Computed values

Zn$_{2}$GeSiAs$_{4}$ [I$\bar{4}$, tetragonal] by r²SCAN shifted to the HSE06 gap → refractive index at long wavelengths 3.33, electronic permittivity 11.1, refractive index at 589 nm 4.05, birefringence at long wavelengths 0.031, birefringence at 589 nm 0.146, onset of direct absorption at 1 per μm 1.63 eV
PbPuO4 [Pbcm] by r²SCAN shifted to the HSE06 gap → refractive index at long wavelengths 2.46, electronic permittivity 6.05, refractive index at 589 nm 3.02, birefringence at long wavelengths 0.043, birefringence at 589 nm 0.700, onset of direct absorption at 1 per μm 2.08 eV
LiAcPuO6 [P312] by r²SCAN shifted to the HSE06 gap + spin-orbit coupling → refractive index at long wavelengths 2.29, electronic permittivity 5.25, refractive index at 589 nm 2.53, birefringence at long wavelengths 0.075, birefringence at 589 nm 0.507, onset of direct absorption at 1 per μm 1.91 eV
C$_{4}$H$_{4}$N$_{2}$O$_{10}$V$_{4}$Zn [Cmcm, orthorhombic] by r²SCAN+rVV10 shifted to the HSE06 gap → refractive index at long wavelengths 2.32, electronic permittivity 5.39, refractive index at 589 nm 2.24, birefringence at long wavelengths 0.727, birefringence at 589 nm 0.737, onset of direct absorption at 1 per μm 1.67 eV
Cs$_{2}$MnGaH$_{6}$ [P$\bar{3}$m1, trigonal] by r²SCAN shifted to the HSE06 gap → refractive index at long wavelengths 1.96, electronic permittivity 3.84, refractive index at 589 nm 2.04, birefringence at long wavelengths 0.237, birefringence at 589 nm 0.289, Abbe number 15
SrCaCu2O4 [I4/mmm] by r²SCAN shifted to the HSE06 gap → refractive index at long wavelengths 2.47, electronic permittivity 6.09, refractive index at 589 nm 2.79, birefringence at long wavelengths 0.766, birefringence at 589 nm 1.145, onset of direct absorption at 1 per μm 3.08 eV
Tl$_{2}$ZnPdF$_{6}$ [P4/mmm, tetragonal] by r²SCAN shifted to the HSE06 gap → refractive index at long wavelengths 1.90, electronic permittivity 3.61, refractive index at 589 nm 1.97, birefringence at long wavelengths 0.121, birefringence at 589 nm 0.169, Abbe number 16
Rb$_{5}$AsS$_{4}$Cl$_{2}$ [Amm2, orthorhombic] by r²SCAN+rVV10 shifted to the HSE06 gap → refractive index at long wavelengths 1.76, electronic permittivity 3.09, refractive index at 589 nm 1.80, birefringence at long wavelengths 0.009, birefringence at 589 nm 0.008, Abbe number 24
W2MoTe2Se4 [P3m1] by r²SCAN+rVV10 shifted to the HSE06 gap → refractive index at long wavelengths 3.63, electronic permittivity 13.2, refractive index at 589 nm 4.33, birefringence at long wavelengths 0.780, birefringence at 589 nm 1.187, onset of direct absorption at 1 per μm 1.51 eV
Bi2Ge3O9 [P63/m] by r²SCAN shifted to the HSE06 gap → refractive index at long wavelengths 1.90, electronic permittivity 3.61, refractive index at 589 nm 1.94, birefringence at long wavelengths 0.022, birefringence at 589 nm 0.026, Abbe number 32
NaPbCl$_{3}$ [Cmcm, orthorhombic] by r²SCAN shifted to the HSE06 gap + spin-orbit coupling → refractive index at long wavelengths 1.96, electronic permittivity 3.84, refractive index at 589 nm 2.03, birefringence at long wavelengths 0.030, birefringence at 589 nm 0.028, Abbe number 17
Nd2(CN2)S2 [C2/m] by r²SCAN shifted to the HSE06 gap → refractive index at long wavelengths 2.29, electronic permittivity 5.23, refractive index at 589 nm 2.38, birefringence at long wavelengths 0.351, birefringence at 589 nm 0.395, Abbe number 18
YCuGeSe$_{3}$ [Cmcm, orthorhombic] by r²SCAN shifted to the HSE06 gap → refractive index at long wavelengths 3.20, electronic permittivity 10.3, refractive index at 589 nm 3.81, birefringence at long wavelengths 0.350, birefringence at 589 nm 0.807, onset of direct absorption at 1 per μm 1.57 eV
YInSeS [R3m] by r²SCAN+rVV10 shifted to the HSE06 gap → refractive index at long wavelengths 2.82, electronic permittivity 7.97, refractive index at 589 nm 3.22, birefringence at long wavelengths 0.154, birefringence at 589 nm 0.231, onset of direct absorption at 1 per μm 2.62 eV
LiMoO2 [C2/m] by r²SCAN+U shifted to the HSE06 gap → refractive index at long wavelengths 2.30, electronic permittivity 5.30, refractive index at 589 nm 2.42, birefringence at long wavelengths 0.280, birefringence at 589 nm 0.375, Abbe number 12
Mn3(SeO3)3·H2O [P-1] by r²SCAN+U shifted to the HSE06 gap → refractive index at long wavelengths 1.77, electronic permittivity 3.14, refractive index at 589 nm 1.81, birefringence at long wavelengths 0.085, birefringence at 589 nm 0.091, Abbe number 33
MgSnSiO$_{5}$ [C2/c, monoclinic] by r²SCAN shifted to the HSE06 gap → refractive index at long wavelengths 1.73, electronic permittivity 3.00, refractive index at 589 nm 1.75, birefringence at long wavelengths 0.013, birefringence at 589 nm 0.014, Abbe number 57
Ti$_{2}$ON$_{2}$ [P1, triclinic] by r²SCAN shifted to the HSE06 gap → refractive index at long wavelengths 3.00, electronic permittivity 8.97, refractive index at 589 nm 3.32, birefringence at long wavelengths 0.043, birefringence at 589 nm 0.058, onset of direct absorption at 1 per μm 2.62 eV
CdZn$_{4}$Te$_{5}$ [P3m1, trigonal] by r²SCAN+rVV10 shifted to the HSE06 gap → refractive index at long wavelengths 2.71, electronic permittivity 7.33, refractive index at 589 nm 3.00, birefringence at long wavelengths 0.040, birefringence at 589 nm 0.067, onset of direct absorption at 1 per μm 2.11 eV
GeTeBr [C2/m, monoclinic] by r²SCAN+rVV10 shifted to the HSE06 gap → refractive index at long wavelengths 3.19, electronic permittivity 10.2, refractive index at 589 nm 4.20, birefringence at long wavelengths 0.990, birefringence at 589 nm 2.822, onset of direct absorption at 1 per μm 1.70 eV
CsXeF$_{7}$ (cesium heptafluoroxenate(VI)) [P2$_{1}$3, cubic] by r²SCAN shifted to the HSE06 gap + spin-orbit coupling → refractive index at long wavelengths 1.73, electronic permittivity 3.00, refractive index at 589 nm 1.78, Abbe number 19, onset of direct absorption at 1 per μm 4.38 eV, calculated onset above band gap 0.01 eV
C$_{12}$H$_{4}$Cl$_{8}$CrN$_{2}$ [C2/c, monoclinic] by r²SCAN+rVV10 shifted to the HSE06 gap → refractive index at long wavelengths 2.11, electronic permittivity 4.47, refractive index at 589 nm 2.75, birefringence at long wavelengths 0.556, birefringence at 589 nm 1.257, onset of direct absorption at 1 per μm 2.16 eV
C11H13NO [P21] by r²SCAN+rVV10 shifted to the HSE06 gap → refractive index at long wavelengths 1.78, electronic permittivity 3.17, refractive index at 589 nm 1.84, birefringence at long wavelengths 0.296, birefringence at 589 nm 0.353, Abbe number 18
SrSeO4 [I41/amd] by r²SCAN shifted to the HSE06 gap → refractive index at long wavelengths 1.67, electronic permittivity 2.79, refractive index at 589 nm 1.69, birefringence at long wavelengths 0.058, birefringence at 589 nm 0.060, Abbe number 59